First-principles data

| Formula | Symmetry | Method | Result |
|---|---|---|---|
| fluorite-type barium difluoride | - | PET-OMat-S (machine-learned potential) | cell volume 247.9 Å³; number of atoms in the cell 12 |
| calcium tungsten oxide | P2/c | PET-MAD-S 1.6 (machine-learned potential) | unit cell volume (Z = 2) 151.4 Å³ |
| In3Bi2TlS9 | P21/m | HSE06+D3 | unit cell volume (Z = 2) 682.5 Å³ |
| Pd2Rh3V3 | Pmmm | DFT (r2SCAN) | unit cell volume (8 atoms) 111.3 Å³; volume per atom 13.91 Å³ |
| InBNP | P3m1 | PET-OMat-S (machine-learned potential) | volume of the conventional unit cell 56.47 Å³; number of formula units Z 1 |
| CdHg4SeTe4 | Imm2 | r2SCAN-L | unit cell volume 698.2 Å³; number of formula units Z 2; volume per atom 34.91 Å³ |
| cubic niobium(IV) carbide | - | MS2 | cell volume V 89.12 Å³; number of formula units Z 4; volume per atom 11.14 Å³ |
| Al3Pd2CoHf3 | P-62m | DFT (r2SCAN) | volume of the unit cell (9 atoms) 149.6 Å³ |